When RbTlCaCl4 (I4mm, tetragonal) is calculated with r2SCAN+rVV10, the unit cell volume (Z = 2) is 446.9 Å³ and the volume per atom is 31.92 Å³.
When GaAlSe3 (Cc) is calculated with r2SCAN+rVV10, the unit cell volume (Z = 4) is 495.2 Å³.